NaNCO in R3m by DFT-PBEsol => unit cell volume (hexagonal axes) 171.3 Å³, number of atoms in the cell 12
Cs2InBiF6 in Fm-3m by PBEsol+D3(BJ) => unit cell volume 870.1 Å³, number of atoms in the cell 40
Ta2Pd3Pt3 in Pmmm by DFT-r2SCAN => unit cell volume 123.0 Å³, number of atoms in the cell 8, volume per atom 15.38 Å³
Mg2Pd3Ti2O12 in P-1 by r2SCAN+U => unit cell volume (Z = 1) 210.5 Å³
CaV4O11 in Cmcm by DFT-r2SCAN => unit cell volume 929.3 Å³, number of formula units Z 4
AlPt2In in Pmm2 by BEEF-vdW => unit cell volume 77.12 Å³, number of formula units Z 1, volume per atom 19.28 Å³
Li3SbSe2S2 in Fmm2 by DFT (LDA) => unit cell volume (Z = 4) 706.1 Å³
chalcopyrite MnGeP2 by DFT-PBE => unit cell volume (16 atoms) 325.6 Å³